When TaNb2Si2 (P4/mbm) is calculated with DFT-r2SCAN, the unit cell volume is 157.7 Å³, the number of formula units Z is 2 and the volume per atom is 15.77 Å³. When SrSn4Se2S3 (Imm2) is calculated with DFT-r2SCAN, the unit cell volume (Z = 2) is 529.6 Å³. We ran DFT-r2SCAN on tetragonal Cu3Cr3Nb4 (P4/nmm) and found that its volume of the conventional unit cell is 583.6 Å³ and its number of formula units Z is 4. When wurtzite ZnS (P63mc) is calculated with DFT-PBE, the volume of the unit cell (4 atoms) is 81.04 Å³. When K2CdGeCl6 (R3) is calculated with PET-OMat-S (machine-learned potential), the volume of the unit cell (hexagonal axes, 30 atoms) is 857.0 Å³ and the volume per atom is 28.57 Å³. When rhombohedral LaTlS2 (R-3m) is calculated with r2SCANh, the volume of the conventional unit cell (hexagonal axes, 12 atoms) is 352.8 Å³ and the volume per atom is 29.40 Å³. We ran DFT-r2SCAN on SrCu2Al2 (I4/mmm) and found that its unit cell volume (10 atoms) is 191.2 Å³. We ran PBEsol+D3(BJ) on Sr2TeI2 (R-3m) and found that its unit cell volume (hexagonal axes, Z = 3) is 574.9 Å³ and its volume per atom is 38.33 Å³. We ran r2SCAN+rVV10 on monoclinic Zn4PF5 (P2) and found that its unit cell volume is 1042 Å³ and its number of formula units Z is 8. We ran DFT-r2SCAN on tetragonal GaNi7 (I4/mmm) (remark: doubtful) and found that its volume of the unit cell (Z = 2) is 172.9 Å³. When monoclinic SnHgCu2Te2Se2 (C2) is calculated with r2SCAN+rVV10, the volume of the conventional unit cell is 430.7 Å³ and the number of atoms in the cell is 16. When hexagonal ZrY2N3 (P63/mmc) is calculated with DFT-r2SCAN, the unit-cell volume (12 atoms) is 163.9 Å³. When monoclinic Sn4AgAuCo2 (C2/m) is calculated with DFT-r2SCAN, the unit-cell volume (Z = 2) is 310.5 Å³ and the volume per atom is 19.41 Å³. We ran DFT-r2SCAN on hexagonal In3CuLa2 (P6/mmm) and found that its cell volume V is 321.8 Å³, its number of formula units Z is 2 and its volume per atom is 26.82 Å³. We ran DFT-r2SCAN on LaCuZn (P-6m2) and found that its cell volume V (Z = 1) is 64.86 Å³. When cubic TlMgLi2 (Fm-3m) is calculated with DFT-PBEsol, the unit cell volume is 297.4 Å³ and the number of formula units Z is 4.